Computed values

siderite (FeCO3) (space group R-3c); PET-OMat-S (machine-learned potential); volume of the unit cell (hexagonal axes) 305.9 Å³; number of atoms in the cell 30
Na2N2F (space group No. 12); AM05; cell volume V (10 atoms) 130.3 Å³
antifluorite Li2Te; DFT (PBE); conventional cell volume (Z = 4) 277.4 Å³
NbAl (space group P213); optPBE-vdW; volume of the conventional unit cell 140.5 Å³; number of atoms in the cell 8; volume per atom 17.56 Å³
TaSnS2Te2 (space group Imm2); DFT (PBEsol); unit cell volume (Z = 4) 675.2 Å³
AgZn2GaSe4 (space group I-4); r2SCANh; unit cell volume (Z = 2) 379.2 Å³; volume per atom 23.70 Å³
SrHfO3 (space group No. 127); MACE-MPA-0 (machine-learned potential); volume of the conventional unit cell (Z = 2) 139.6 Å³; volume per atom 13.96 Å³
ErRh2PtB (space group No. 123); DFT (PBEsol); conventional cell volume 72.78 Å³; number of formula units Z 1
HfZr4C5 (space group No. 139); r2SCAN meta-GGA; unit-cell volume 259.2 Å³; number of atoms in the cell 20; volume per atom 12.96 Å³
Zr3C2N (space group No. 139); HSE06 hybrid DFT; cell volume 150.7 Å³; number of atoms in the cell 12; volume per atom 12.56 Å³
La3Se4 (space group No. 166); rVV10; unit-cell volume (hexagonal axes, 21 atoms) 674.1 Å³; volume per atom 32.10 Å³
Tl3YAc2Se6 (space group No. 12); r2SCAN+rVV10; unit-cell volume (24 atoms) 769.0 Å³
L12 Pt3Fe; DFT (PBEsol) (remark: not the ground state); cell volume 57.35 Å³; number of formula units Z 1
SnPbSi2O8 (space group No. 10); SOGGA; cell volume (12 atoms) 123.8 Å³; volume per atom 10.32 Å³
RbLuSe2 (space group R-3m); DFT (PBEsol); unit cell volume (hexagonal axes) 342.5 Å³; number of formula units Z 3
Sc5CO5 (space group No. 12); DFT (PBEsol); conventional cell volume 257.2 Å³; number of formula units Z 2
CsPuO4 (space group No. 14); r2SCAN meta-GGA; conventional cell volume 443.5 Å³; number of atoms in the cell 24; volume per atom 18.48 Å³
In2GaAsSb2 (space group No. 156); DFT-LDA; cell volume V 356.6 Å³; number of formula units Z 2; volume per atom 29.72 Å³
alpha-Ti; rev-vdW-DF2; volume of the conventional unit cell 34.08 Å³; number of atoms in the cell 2
Ba2Bi2O2S3 (space group No. 12); r2SCAN meta-GGA; volume of the conventional unit cell 449.8 Å³; number of formula units Z 2
Pd3Si2 (space group No. 166); DFT (PBEsol); unit cell volume (hexagonal axes, 15 atoms) 210.7 Å³
Sc4PtCu2Ga (space group R-3m); PET-OMAD-S (machine-learned potential); cell volume V (hexagonal axes) 411.3 Å³; number of formula units Z 3
alpha-cristobalite-like CO2 (space group P41212); DFT (PBE); unit cell volume (12 atoms) 93.98 Å³
NaCuCl2 (space group No. 38); PET-OMAD-S (machine-learned potential); unit cell volume (Z = 2) 153.8 Å³; volume per atom 19.23 Å³
Li2MgNiAs2 (space group I-42d); r2SCAN+rVV10; volume of the conventional unit cell 413.8 Å³; number of formula units Z 4; volume per atom 17.24 Å³
ScAg2In (space group Fm-3m); DFT (PBE); unit cell volume (16 atoms) 314.6 Å³
In2AsBi (space group No. 122); LAK; conventional cell volume 567.1 Å³; number of formula units Z 4; volume per atom 35.45 Å³
GaPSSe3 (space group P1); r2SCAN meta-GGA; unit cell volume (Z = 1) 154.5 Å³; volume per atom 25.76 Å³
CuF3 (space group P6322); DFT (PBEsol); unit cell volume 85.44 Å³; number of formula units Z 2; volume per atom 10.68 Å³
CaCuPdF6 (space group No. 102); r2SCAN+U; unit-cell volume (Z = 2) 244.4 Å³
NaAg4Pb2O6 (space group No. 157); r2SCAN meta-GGA; volume of the conventional unit cell (Z = 1) 198.4 Å³
Hg4ZnSe2Te3 (space group No. 160); Stillinger-Weber (force field); unit cell volume (hexagonal axes, 30 atoms) 903.3 Å³